LaScZn2 (P4/mmm) was studied in DFT (r2SCAN), where its cell volume (Z = 1) equals 88.60 Å³ and its volume per atom equals 22.15 Å³.
Within DFT (r2SCAN), Hf3ZrN2 (Pm) is found to have a cell volume of 93.00 Å³ and a number of atoms in the cell of 6.
Within r2SCAN+rVV10, Na3MoO3F3 (R3) is found to have a conventional cell volume (hexagonal axes, 30 atoms) of 386.4 Å³ and a volume per atom of 12.88 Å³.
Within revTPSS, Ba2MgSeO6 (Fm-3m) is found to have a unit-cell volume of 507.6 Å³ and a number of formula units Z of 4.
Within DFT (r2SCAN), RbCuZnF6 (Imma) is found to have a unit-cell volume of 526.0 Å³ and a number of formula units Z of 4.
Y2Co11Ni6 (R-3m) was studied in DFT (r2SCAN), where its volume of the unit cell (hexagonal axes) equals 710.8 Å³, its number of atoms in the cell equals 57 and its volume per atom equals 12.47 Å³.
Within LC-ωPBE, AuSbSe2 (R-3m) is found to have a conventional cell volume (hexagonal axes) of 336.7 Å³ and a number of atoms in the cell of 12.
AlGe3C3N (Pm) was studied in HISS, where its volume of the conventional unit cell equals 91.11 Å³ and its number of atoms in the cell equals 8.
CsNiO2 (C2/m) was studied in r2SCAN+U, where its unit cell volume equals 350.7 Å³ and its number of formula units Z equals 4.
InAl3AsSb3 (R3m) was studied in DFT (LDA), where its volume of the conventional unit cell (hexagonal axes) equals 672.3 Å³ and its number of atoms in the cell equals 24.
Zr2Nb2C3 (R-3m) was studied in DFT (r2SCAN), where its unit cell volume (hexagonal axes, 21 atoms) equals 285.1 Å³ and its volume per atom equals 13.58 Å³.
Within DFT (r2SCAN), Ba3Ca (Fm-3m) is found to have a unit cell volume (16 atoms) of 943.4 Å³.
Ba2YAgO3Te (P4/nmm) was studied in DFT (r2SCAN), where its unit cell volume (Z = 2) equals 344.0 Å³.
SrCd2S3 (Cmmm) was studied in AM05, where its unit-cell volume (Z = 2) equals 305.1 Å³ and its volume per atom equals 25.42 Å³.
NiSiGe (Pmn21) was studied in hybrid DFT (HSE06), where its cell volume V (Z = 2) equals 85.69 Å³ and its volume per atom equals 14.28 Å³.
Within DFT (r2SCAN), NdScGe (I4/mmm) is found to have a unit cell volume (Z = 4) of 298.0 Å³.